Computed values

| compound | space group | functional | remark | total spin moment per formula unit [μB] |
|---|---|---|---|---|
| Ba₃Cu₃LaNiO₈ | C2/c | r2SCAN | - | 0.00 |
| Be₂Lu₂O₇Si | P-42₁m | r2SCAN | - | 0.00 |
| Fe₅Ge₃ | C2/c | r2SCAN | - | 12.27 |
| Au₂MnPt₉ | P4/mmm | r²SCAN+SOC | another spin order may be lower | 4.75 |
| orthorhombic CaO₃Ti | Pnma | PBE0 | - | 0.00 |
| SeSi₆₄ | P-43m | r2SCAN | - | 0.00 |
| CsI₃Sr | R-3c | r²SCAN+rVV10 | - | 0.00 |
| Zr2PTe2 | P-3m1 | r²SCAN+rVV10 | - | 0.00 |
| AlCoIrTi | F-43m | HSE06 | other calculations of this phase find no net moment | 1.0 |
| Cs₃MoO₈ | I-42m | BLYP | another spin order may be lower | 1.00 |
| Ni2PdO3 | P-3m1 | r2SCAN | - | 0.00 |
| KLiHfF6 | P42/mmc | PBE | - | 0.00 |
| CuIn₅Sr | P4/mmm | r2SCAN | - | 0.00 |
| BO₃PbRb | P3 | r2SCAN | - | 0.00 |
| MnNbO₆Sr₂ | I4/mmm | r2SCAN | - | 0.00 |
| CsSb₈Ti₆ | P6/mmm | r²SCAN+rVV10 | - | 0.00 |
| Al₂Ga₃Sb₄Si | P1 | r2SCAN | - | 0.00 |
| Pd₄S | I4₁/amd | r²SCAN+rVV10 | - | 0.00 |
| BaScSn | P4/nmm | PBE | - | 0.68 |
| AuCs₂ | Cmcm | r2SCAN | - | 0.00 |
| Cs6ZnTl6Ge6 | R-3 | PBEsol | - | 0.00 |
| Cs₂N₄NiO₁₂ | P-1 | r²SCAN+U | - | 2.00 |
| YC7I2 | C2/m | r2SCAN | - | 0.00 |
| B₂CoFe | Pmc2₁ | WC | other calculations of this phase find no net moment | 1.02 |
| La₂O₇SrW | P2₁/c | HSE06 | - | 0.00 |
| Al₂CoCrRh₄ | P4/mmm | LDA | another spin order may be lower | 5.46 |
| Nd2MnGaO6 | P21/c | HSE06 | 4f moments left out; the magnetic order is undecided | 4.0 |
| Al₁₅C₈InS₈ | C2 | r²SCANh | - | 0.00 |
| MgRu₂Si₂ | I4/mmm | r2SCAN | - | 0.00 |
| B₂Ba₂CaO₆ | C2/m | r2SCAN | - | 0.00 |
| La₂Mn₂O₃Te₂ | Immm | HSE06 | - | 0.00 |
| Ba₃CrTe₅ | P6₃/mcm | r²SCAN+rVV10 | - | 0.00 |